Computed values

Within HSE06 + spin-orbit coupling, the AlN–In$_{x}$Al$_{1-x}$N (x = 0.125) heterointerface on Al$_{0.1875}$Ga$_{0.8125}$N(0001) is found to have a conduction-band edge of In$_{0.125}$Al$_{0.875}$N above that of AlN of -0.774 eV, a theoretical E$_{g}$(AlN) of 5.183 eV and a theoretical E$_{g}$(In$_{0.125}$Al$_{0.875}$N) of 4.377 eV.